crystal; symmetry; method; specific surface energy [J m⁻²]; work function [eV]
Cu3Sb; P-3; r2SCAN, for its lowest face; 0.02; 4.39